Simulation summary

1. AlSiCN (space group P3m1): r²SCAN cell volume 208.0 Å³, number of formula units Z 5, volume per atom 10.40 Å³
2. WMoCoB2 (space group Cmmm): PBEsol conventional cell volume 202.8 Å³, number of atoms in the cell 20
3. fcc Co: LDA unit cell volume (4 atoms) 40.52 Å³
4. tetragonal AlLiI4 (space group I-4): r²SCAN volume of the conventional unit cell (Z = 2) 496.1 Å³
5. hexagonal Pt5Mg3B (space group P63/mcm): r²SCAN unit-cell volume (18 atoms) 269.5 Å³
6. Cs2KLuCl6 (space group Fm-3m): LDA unit cell volume (Z = 4) 1229 Å³, volume per atom 30.72 Å³
7. Ba2PtSiO6 (space group C2/c): r²SCAN conventional cell volume (Z = 4) 642.4 Å³
8. YPt (space group Pm-3m): PBE cell volume 42.88 Å³, number of formula units Z 1
9. monoclinic AlGa2NAs2 (space group Cm): HSE06 cell volume V 226.5 Å³, number of atoms in the cell 12
10. Nowotny–Juza ZnLiN: r²SCAN+rVV10 volume of the unit cell (12 atoms) 114.7 Å³
11. cubic ZrInBa2O6 (space group Fm-3m): r²SCAN unit cell volume (40 atoms) 603.6 Å³, volume per atom 15.09 Å³
12. P4O6 (space group P21/m): r²SCAN+rVV10 cell volume (Z = 2) 297.4 Å³, volume per atom 14.87 Å³